{"compound": "monoclinic Be2MgTe3", "space_group": "Cc", "system": "vacant magnesium site", "method": "DFT-HSE06", "remark": "further charges may be stable", "transition level ε(-1/-2) measured from the VBM [eV]": 1.03, "transition level ε(-1/-2) measured down from the CBM [eV]": 1.72}